[hybrid DFT (HSE06)] Ta2Pt [I4/mmm]: unit cell volume (6 atoms) = 101.0 Å³